{"formula": "tetragonal Y2CuAuAl6", "sg": "P4mm", "xc": "r²SCAN", "states at the Fermi level per eV per atom of its element (Y 4d)": 0.46, "states at the Fermi level per eV per atom of its element (Cu 3d)": 0.052, "states at the Fermi level per eV per atom of its element (Au 5d)": 0.050, "states at the Fermi level per eV per atom of its element (Al 3p)": 0.18}
{"formula": "rhombohedral Ca2Ir3Sn", "sg": "R-3m", "xc": "r²SCAN", "states at the Fermi level per eV per atom of its element (Ca 3d)": 0.15, "states at the Fermi level per eV per atom of its element (Ir 5d)": 0.99, "states at the Fermi level per eV per atom of its element (Sn 5s)": 0.088, "states at the Fermi level per eV per atom of its element (Sn 5p)": 0.29}
{"formula": "tetragonal ZrNi2Ge3", "sg": "I4/mmm", "xc": "r²SCAN", "states at the Fermi level per eV per atom of its element (Zr 4d)": 0.49, "states at the Fermi level per eV per atom of its element (Ni 3d)": 0.40, "states at the Fermi level per eV per atom of its element (Ge 4s)": 0.021, "states at the Fermi level per eV per atom of its element (Ge 4p)": 0.15}
{"formula": "monoclinic La6BiAs3P2", "sg": "C2/m", "xc": "r2SCAN+rVV10", "states at the Fermi level per eV per atom of its element (P 3p)": 0.016}
{"formula": "monoclinic FeCo2Pt6", "sg": "C2/m", "xc": "r²SCAN", "states at the Fermi level per eV per atom of its element (Fe 3d)": 0.50, "states at the Fermi level per eV per atom of its element (Co 3d)": 0.88, "states at the Fermi level per eV per atom of its element (Pt 5d)": 0.50}
{"formula": "orthorhombic ScWSi", "sg": "Pnma", "xc": "r²SCAN", "states at the Fermi level per eV per atom of its element (Sc 3d)": 0.51, "states at the Fermi level per eV per atom of its element (W 5d)": 0.54, "states at the Fermi level per eV per atom of its element (Si 3p)": 0.085}
{"formula": "MnNiRh3", "sg": "Pnma", "xc": "r²SCAN", "states at the Fermi level per eV per atom of its element (Mn 3d)": 0.52, "states at the Fermi level per eV per atom of its element (Ni 3d)": 0.89, "states at the Fermi level per eV per atom of its element (Rh 4d)": 1.18}
{"formula": "Ag3(AsO4)2", "sg": "P-1", "xc": "r²SCAN", "states at the Fermi level per eV per atom of its element (Ag 4d)": 0.32, "states at the Fermi level per eV per atom of its element (As 4s)": 0.004, "states at the Fermi level per eV per atom of its element (As 4p)": 0.013, "states at the Fermi level per eV per atom of its element (O 2p)": 0.12}
{"formula": "cubic ScTiAl4", "sg": "F-43m", "xc": "r²SCAN", "states at the Fermi level per eV per atom of its element (Sc 3d)": 0.61, "states at the Fermi level per eV per atom of its element (Ti 3d)": 1.12, "states at the Fermi level per eV per atom of its element (Al 3p)": 0.12}
{"formula": "hexagonal Sc3Zr2Bi3", "sg": "P6_3/mcm", "xc": "r²SCAN", "states at the Fermi level per eV per atom of its element (Sc 3d)": 0.52, "states at the Fermi level per eV per atom of its element (Zr 4d)": 0.78, "states at the Fermi level per eV per atom of its element (Bi 6s)": 0.007, "states at the Fermi level per eV per atom of its element (Bi 6p)": 0.073}
{"formula": "tetragonal ScCd2Sn", "sg": "P4/mmm", "xc": "r²SCAN", "states at the Fermi level per eV per atom of its element (Sc 3d)": 0.71, "states at the Fermi level per eV per atom of its element (Cd 4d)": 0.006, "states at the Fermi level per eV per atom of its element (Sn 5s)": 0.016, "states at the Fermi level per eV per atom of its element (Sn 5p)": 0.15}
{"formula": "rhombohedral Sc4Rh2PdGa", "sg": "R-3m", "xc": "r²SCAN", "states at the Fermi level per eV per atom of its element (Sc 3d)": 0.41, "states at the Fermi level per eV per atom of its element (Rh 4d)": 0.40, "states at the Fermi level per eV per atom of its element (Pd 4d)": 0.24, "states at the Fermi level per eV per atom of its element (Ga 4s)": 0.052, "states at the Fermi level per eV per atom of its element (Ga 4p)": 0.44}
{"formula": "monoclinic Hf2VS4", "sg": "C2/m", "xc": "r²SCAN", "states at the Fermi level per eV per atom of its element (Hf 5d)": 0.67, "states at the Fermi level per eV per atom of its element (V 3d)": 0.49, "states at the Fermi level per eV per atom of its element (S 3p)": 0.079}
{"formula": "tetragonal TiMnCo2Ir2In2", "sg": "P-4m2", "xc": "r²SCAN", "states at the Fermi level per eV per atom of its element (Ti 3d)": 0.38, "states at the Fermi level per eV per atom of its element (Mn 3d)": 0.28, "states at the Fermi level per eV per atom of its element (Co 3d)": 0.43, "states at the Fermi level per eV per atom of its element (Ir 5d)": 0.24, "states at the Fermi level per eV per atom of its element (In 5s)": 0.013, "states at the Fermi level per eV per atom of its element (In 5p)": 0.17}
{"formula": "body-centered tetragonal tin", "sg": "I4/mmm", "xc": "r²SCAN", "states at the Fermi level per eV per atom of its element (Sn 5s)": 0.080, "states at the Fermi level per eV per atom of its element (Sn 5p)": 0.42}
{"formula": "Ti2NiIr2AuAl2", "sg": "P-4m2", "xc": "r²SCAN", "states at the Fermi level per eV per atom of its element (Ti 3d)": 0.58, "states at the Fermi level per eV per atom of its element (Ni 3d)": 0.30, "states at the Fermi level per eV per atom of its element (Ir 5d)": 0.20, "states at the Fermi level per eV per atom of its element (Au 5d)": 0.12, "states at the Fermi level per eV per atom of its element (Al 3p)": 0.15}
{"formula": "tetragonal YScRhPt", "sg": "P4mm", "xc": "r²SCAN", "states at the Fermi level per eV per atom of its element (Y 4d)": 0.38, "states at the Fermi level per eV per atom of its element (Sc 3d)": 0.42, "states at the Fermi level per eV per atom of its element (Rh 4d)": 0.47, "states at the Fermi level per eV per atom of its element (Pt 5d)": 0.20}
{"formula": "tetragonal Mg4MoRh5", "sg": "P4/mmm", "xc": "r²SCAN", "states at the Fermi level per eV per atom of its element (Mo 4d)": 1.29, "states at the Fermi level per eV per atom of its element (Rh 4d)": 0.56}
{"formula": "tetragonal tantalum digermanide", "sg": "P4/nmm", "xc": "r²SCAN", "states at the Fermi level per eV per atom of its element (Ta 5d)": 0.69, "states at the Fermi level per eV per atom of its element (Ge 4s)": 0.011, "states at the Fermi level per eV per atom of its element (Ge 4p)": 0.14}
{"formula": "trigonal VGeSi", "sg": "P3_212", "xc": "r²SCAN", "states at the Fermi level per eV per atom of its element (V 3d)": 1.12, "states at the Fermi level per eV per atom of its element (Ge 4s)": 0.012, "states at the Fermi level per eV per atom of its element (Ge 4p)": 0.071, "states at the Fermi level per eV per atom of its element (Si 3p)": 0.071}
{"formula": "SrIn6", "sg": "P4/nbm", "xc": "r²SCAN", "states at the Fermi level per eV per atom of its element (Sr 4d)": 0.42, "states at the Fermi level per eV per atom of its element (In 5s)": 0.060, "states at the Fermi level per eV per atom of its element (In 5p)": 0.27}
{"formula": "tetragonal Sr2Cu4ZnSi3", "sg": "P-4m2", "xc": "r²SCAN", "states at the Fermi level per eV per atom of its element (Sr 4d)": 0.62, "states at the Fermi level per eV per atom of its element (Cu 3d)": 0.12, "states at the Fermi level per eV per atom of its element (Zn 3d)": 0.008, "states at the Fermi level per eV per atom of its element (Si 3p)": 0.50}
{"formula": "Y3CuAl4", "sg": "Pmmn", "xc": "r²SCAN", "states at the Fermi level per eV per atom of its element (Y 4d)": 0.96, "states at the Fermi level per eV per atom of its element (Cu 3d)": 0.069, "states at the Fermi level per eV per atom of its element (Al 3p)": 0.31}
{"formula": "tetragonal LaZn3Ga", "sg": "I4mm", "xc": "r²SCAN", "states at the Fermi level per eV per atom of its element (La 5d)": 0.86, "states at the Fermi level per eV per atom of its element (La 4f)": 0.083, "states at the Fermi level per eV per atom of its element (Zn 3d)": 0.009, "states at the Fermi level per eV per atom of its element (Ga 4s)": 0.033, "states at the Fermi level per eV per atom of its element (Ga 4p)": 0.26}